formula & symmetry & case & functional & remark & result \\
\hline
rhombohedral ZnAlPS & R3m & conduction-band electrons & r²SCAN+SOC & - & Seebeck coefficient at 600 K and a carrier concentration of 1e+18 cm⁻³ -577 μV/K; Seebeck coefficient at 600 K and a carrier concentration of 1e+19 cm⁻³ -380 μV/K; Seebeck coefficient at 600 K and a carrier concentration of 1e+20 cm⁻³ -193 μV/K; Seebeck coefficient at 600 K and a carrier concentration of 1e+21 cm⁻³ -65 μV/K \\
trigonal Pr₂O₂S & P3̄m1 & conduction-band electrons & r²SCAN+SOC & - & Seebeck coefficient at 600 K and a carrier concentration of 1e+18 cm⁻³ -592 μV/K; Seebeck coefficient at 600 K and a carrier concentration of 1e+19 cm⁻³ -394 μV/K; Seebeck coefficient at 600 K and a carrier concentration of 1e+20 cm⁻³ -205 μV/K; Seebeck coefficient at 600 K and a carrier concentration of 1e+21 cm⁻³ -68 μV/K \\
cubic La₃Au₃Sb₄ & I4̄3d & hole transport & r²SCAN+SOC & The undoped crystal's own electrons and holes change the coefficient by 10 μV/K or more up to 10¹⁸ per cm³ at 600 K and up to 10¹⁹ at 900 K, and the second set's often at heavier doping and lower temperature too. Those values, of which some even have their sign reversed, hang on the gap, and on giving electrons and holes the same relaxation time. r2SCAN usually makes a gap too narrow. HSE06 gives these bands a gap of 0.77 eV & Seebeck coefficient at 600 K and a carrier concentration of 1e+18 cm⁻³ 445 μV/K; Seebeck coefficient at 600 K and a carrier concentration of 1e+19 cm⁻³ 488 μV/K; Seebeck coefficient at 600 K and a carrier concentration of 1e+20 cm⁻³ 295 μV/K; Seebeck coefficient at 600 K and a carrier concentration of 1e+21 cm⁻³ 116 μV/K \\
monoclinic Ba₂MgO₃ & C2/c & hole transport & HSE06+SOC & - & Seebeck coefficient at 600 K and a carrier concentration of 1e+18 cm⁻³ 791 μV/K; Seebeck coefficient at 600 K and a carrier concentration of 1e+19 cm⁻³ 593 μV/K; Seebeck coefficient at 600 K and a carrier concentration of 1e+20 cm⁻³ 395 μV/K; Seebeck coefficient at 600 K and a carrier concentration of 1e+21 cm⁻³ 206 μV/K \\
monoclinic BiTeO₄ & C2 & hole transport & HSE06+SOC & - & Seebeck coefficient at 600 K and a carrier concentration of 1e+18 cm⁻³ 714 μV/K; Seebeck coefficient at 600 K and a carrier concentration of 1e+19 cm⁻³ 516 μV/K; Seebeck coefficient at 600 K and a carrier concentration of 1e+20 cm⁻³ 318 μV/K; Seebeck coefficient at 600 K and a carrier concentration of 1e+21 cm⁻³ 129 μV/K \\
trigonal ZnSnTeO₆ & P321 & conduction-band electrons & HSE06+SOC & - & Seebeck coefficient at 600 K and a carrier concentration of 1e+18 cm⁻³ -418 μV/K; Seebeck coefficient at 600 K and a carrier concentration of 1e+19 cm⁻³ -226 μV/K; Seebeck coefficient at 600 K and a carrier concentration of 1e+20 cm⁻³ -77 μV/K \\
rhombohedral SiAs₂Te₄ & R3̄m & conduction-band electrons & r²SCAN+SOC & The undoped crystal's own electrons and holes change the coefficient by 10 μV/K or more up to 10²⁰ per cm³ at 300 K, up to 10²⁰ at 600 K and up to 10²¹ at 900 K, and the second set's often at heavier doping and lower temperature too. Those values hang on the overlap, and on giving electrons and holes the same relaxation time. r2SCAN can close a real gap. HSE06 gives these bands a gap of 0.02 eV & Seebeck coefficient at 600 K and a carrier concentration of 1e+19 cm⁻³ -12 μV/K; Seebeck coefficient at 600 K and a carrier concentration of 1e+20 cm⁻³ -74 μV/K; Seebeck coefficient at 600 K and a carrier concentration of 1e+21 cm⁻³ -105 μV/K \\
triclinic ZnInGaTeSe₃ & P1 & conduction-band electrons & r²SCAN+SOC & - & Seebeck coefficient at 600 K and a carrier concentration of 1e+18 cm⁻³ -365 μV/K; Seebeck coefficient at 600 K and a carrier concentration of 1e+19 cm⁻³ -185 μV/K; Seebeck coefficient at 600 K and a carrier concentration of 1e+20 cm⁻³ -86 μV/K \\
alpha-LaB₃O₆ & - & hole transport & r²SCAN+SOC & - & Seebeck coefficient at 600 K and a carrier concentration of 1e+18 cm⁻³ 784 μV/K; Seebeck coefficient at 600 K and a carrier concentration of 1e+19 cm⁻³ 586 μV/K; Seebeck coefficient at 600 K and a carrier concentration of 1e+20 cm⁻³ 387 μV/K; Seebeck coefficient at 600 K and a carrier concentration of 1e+21 cm⁻³ 189 μV/K \\
monoclinic MgGe₂O₅ & C2/c & conduction-band electrons & r²SCAN+SOC & - & Seebeck coefficient at 600 K and a carrier concentration of 1e+18 cm⁻³ -439 μV/K; Seebeck coefficient at 600 K and a carrier concentration of 1e+19 cm⁻³ -246 μV/K; Seebeck coefficient at 600 K and a carrier concentration of 1e+20 cm⁻³ -89 μV/K \\
trigonal SiC & P3m1 & hole transport & HSE06+SOC & - & Seebeck coefficient at 600 K and a carrier concentration of 1e+18 cm⁻³ 682 μV/K; Seebeck coefficient at 600 K and a carrier concentration of 1e+19 cm⁻³ 484 μV/K; Seebeck coefficient at 600 K and a carrier concentration of 1e+20 cm⁻³ 289 μV/K \\
orthorhombic TiSn₇O₁₆ & Immm & hole transport & r²SCAN+SOC & - & Seebeck coefficient at 600 K and a carrier concentration of 1e+18 cm⁻³ 644 μV/K; Seebeck coefficient at 600 K and a carrier concentration of 1e+19 cm⁻³ 446 μV/K; Seebeck coefficient at 600 K and a carrier concentration of 1e+20 cm⁻³ 252 μV/K; Seebeck coefficient at 600 K and a carrier concentration of 1e+21 cm⁻³ 88 μV/K \\
tetragonal PrBi₂O₄Cl & P4/mmm & conduction-band electrons & hybrid DFT (HSE06) & - & Seebeck coefficient at 600 K and a carrier concentration of 1e+18 cm⁻³ -437 μV/K; Seebeck coefficient at 600 K and a carrier concentration of 1e+19 cm⁻³ -244 μV/K; Seebeck coefficient at 600 K and a carrier concentration of 1e+20 cm⁻³ -89 μV/K \\
rhombohedral TlErSe₂ & R3̄m & hole transport & r²SCAN+SOC & - & Seebeck coefficient at 600 K and a carrier concentration of 1e+18 cm⁻³ 431 μV/K; Seebeck coefficient at 600 K and a carrier concentration of 1e+19 cm⁻³ 240 μV/K; Seebeck coefficient at 600 K and a carrier concentration of 1e+20 cm⁻³ 89 μV/K \\
K3(SeO4)F & I4/mcm & holes & HSE06+SOC & - & Seebeck coefficient at 600 K and a carrier concentration of 1e+18 cm⁻³ 821 μV/K; Seebeck coefficient at 600 K and a carrier concentration of 1e+19 cm⁻³ 622 μV/K; Seebeck coefficient at 600 K and a carrier concentration of 1e+20 cm⁻³ 424 μV/K; Seebeck coefficient at 600 K and a carrier concentration of 1e+21 cm⁻³ 225 μV/K \\
AuSbO3 & C2/m & holes & HSE06+SOC & - & Seebeck coefficient at 600 K and a carrier concentration of 1e+18 cm⁻³ 220 μV/K; Seebeck coefficient at 600 K and a carrier concentration of 1e+19 cm⁻³ 379 μV/K; Seebeck coefficient at 600 K and a carrier concentration of 1e+20 cm⁻³ 199 μV/K; Seebeck coefficient at 600 K and a carrier concentration of 1e+21 cm⁻³ 65 μV/K \\
Li5Pt2H9 & I4/mcm & holes & HSE06+SOC & - & Seebeck coefficient at 600 K and a carrier concentration of 1e+18 cm⁻³ 628 μV/K; Seebeck coefficient at 600 K and a carrier concentration of 1e+19 cm⁻³ 436 μV/K; Seebeck coefficient at 600 K and a carrier concentration of 1e+20 cm⁻³ 239 μV/K; Seebeck coefficient at 600 K and a carrier concentration of 1e+21 cm⁻³ 68 μV/K \\
orthorhombic Ba₂MgBiSb & Cmc2₁ & conduction-band electrons & r²SCAN+SOC & The undoped crystal's own electrons and holes change the coefficient by 10 μV/K or more up to 10¹⁸ per cm³ at 900 K, and the second set's often at heavier doping and lower temperature too. Those values hang on the gap, and on giving electrons and holes the same relaxation time. r2SCAN usually makes a gap too narrow. HSE06 gives these bands a gap of 0.82 eV & Seebeck coefficient at 600 K and a carrier concentration of 1e+18 cm⁻³ -493 μV/K; Seebeck coefficient at 600 K and a carrier concentration of 1e+19 cm⁻³ -299 μV/K; Seebeck coefficient at 600 K and a carrier concentration of 1e+20 cm⁻³ -132 μV/K; Seebeck coefficient at 600 K and a carrier concentration of 1e+21 cm⁻³ -53 μV/K \\
rhombohedral Ba₆SrZr(BO₃)₆ & R3̄ & conduction-band electrons & r²SCAN+SOC & The electrons are so heavy that they may hop rather than move in bands, which the calculation assumes & Seebeck coefficient at 600 K and a carrier concentration of 1e+18 cm⁻³ -783 μV/K; Seebeck coefficient at 600 K and a carrier concentration of 1e+19 cm⁻³ -584 μV/K; Seebeck coefficient at 600 K and a carrier concentration of 1e+20 cm⁻³ -386 μV/K; Seebeck coefficient at 600 K and a carrier concentration of 1e+21 cm⁻³ -186 μV/K \\
cubic Sr₆TiO₈ & Fm3̄m & conduction-band electrons & r²SCAN+SOC & - & Seebeck coefficient at 600 K and a carrier concentration of 1e+18 cm⁻³ -758 μV/K; Seebeck coefficient at 600 K and a carrier concentration of 1e+19 cm⁻³ -560 μV/K; Seebeck coefficient at 600 K and a carrier concentration of 1e+20 cm⁻³ -364 μV/K; Seebeck coefficient at 600 K and a carrier concentration of 1e+21 cm⁻³ -180 μV/K \\
monoclinic Na₃P₃O₆N₃H₃·H₂O & C2 & conduction-band electrons & r²SCAN+SOC & - & Seebeck coefficient at 600 K and a carrier concentration of 1e+18 cm⁻³ -501 μV/K; Seebeck coefficient at 600 K and a carrier concentration of 1e+19 cm⁻³ -305 μV/K; Seebeck coefficient at 600 K and a carrier concentration of 1e+20 cm⁻³ -130 μV/K \\
rhombohedral WTeO₆ & R3̄ & conduction-band electrons & r²SCAN+SOC & - & Seebeck coefficient at 600 K and a carrier concentration of 1e+18 cm⁻³ -622 μV/K; Seebeck coefficient at 600 K and a carrier concentration of 1e+19 cm⁻³ -424 μV/K; Seebeck coefficient at 600 K and a carrier concentration of 1e+20 cm⁻³ -232 μV/K; Seebeck coefficient at 600 K and a carrier concentration of 1e+21 cm⁻³ -81 μV/K \\
Sb2Se3 & R-3c & electrons & HSE06+SOC & - & Seebeck coefficient at 600 K and a carrier concentration of 1e+18 cm⁻³ -126 μV/K; Seebeck coefficient at 600 K and a carrier concentration of 1e+19 cm⁻³ -374 μV/K; Seebeck coefficient at 600 K and a carrier concentration of 1e+20 cm⁻³ -227 μV/K; Seebeck coefficient at 600 K and a carrier concentration of 1e+21 cm⁻³ -79 μV/K \\
trigonal AgVTeO₆ & P3̄1c & conduction-band electrons & HSE06+SOC & - & Seebeck coefficient at 600 K and a carrier concentration of 1e+18 cm⁻³ -632 μV/K; Seebeck coefficient at 600 K and a carrier concentration of 1e+19 cm⁻³ -434 μV/K; Seebeck coefficient at 600 K and a carrier concentration of 1e+20 cm⁻³ -241 μV/K; Seebeck coefficient at 600 K and a carrier concentration of 1e+21 cm⁻³ -71 μV/K \\